According to r2SCAN, the point defect Va_O[0] in cubic Ba2SnTiO6 (space group Fm-3m, #225) (40-atom host supercell, chemical potentials taken from the elemental phases) has a formation energy of 4.50 eV. According to r2SCAN, a neutral B vacancy in La3B2N5 (space group P21/c) (site 4e at 0.44 0.14 0.53, B-rich) has a formation energy of 5.18 eV. At the PET-OMat-S (machine-learned potential) level, the point defect Va_C[0] (site 4 of 4) in monoclinic WMo3C2 (space group P2, #3) (24-atom host supercell, chemical potentials taken from the elemental phases) shows a formation energy of 1.01 eV. According to PET-OMat-S (machine-learned potential), a neutral Ga vacancy in Sc3RuRh2Ga3 (space group P-62m) (27-atom cell, from the pure elements) has a formation energy of 2.17 eV. According to PBEsol, the point defect O_i[0] in triclinic Sn3Si4C3 (space group P1, #1) (30-atom host supercell, chemical potentials taken from the elemental phases) has a formation energy of -2.82 eV. According to r2SCAN, a neutral Sb-on-In antisite in InAl3As2Sb2 (space group Cmm2) (32-atom cell, from the pure elements) has a formation energy of 1.85 eV. According to PBEsol, the point defect Va_B[0] in triclinic La5B2N4O2 (space group P-1, #2) (26-atom host supercell, chemical potentials taken from the elemental phases) (remark: doubtful: it relaxed to a cell whose proportions differ from the given one's by over 8%) has a formation energy of 3.38 eV. At the r2SCAN level, the point defect Va_Sc[0] in tetragonal Sc4MgPt5 (space group P4/mmm, #123) (Sc-rich) shows a formation energy of 2.54 eV. According to SCAN+rVV10, the point defect Va_Pt[0] (5-fold site) in tetragonal Sr2Pt3InGe4 (space group P-4m2, #115) (30-atom host supercell, chemical potentials taken from the elemental phases) (remark: doubtful: it includes the strain energy of another functional's geometry) has a formation energy of 2.96 eV. According to PBEsol, the point defect Pt_Cu[0] (site 1 of 2) in tetragonal FePtCu2 (space group I-4m2, #119) (32-atom host supercell, chemical potentials taken from the elemental phases) has a formation energy of -0.21 eV. At the r2SCAN level, the point defect Va_Zr[0] in hexagonal Zr3Ti2Ga3 (space group P6_3/mcm, #193) (Zr-rich) shows a formation energy of 3.76 eV. At the HSE06 level, the point defect Ti_Pd[0] (site 3 of 5) in tetragonal ZrTiPd14 (space group P4/mmm, #123) (32-atom host supercell, chemical potentials taken from the elemental phases) (remark: doubtful: it includes the strain energy of another functional's geometry) shows a formation energy of -2.53 eV.